DFT results

Calculations on Rb<sub>4</sub>CuCdSnAs [Pmma] with r2SCAN yield a conventional cell volume (16 atoms) of 590.2 Å³.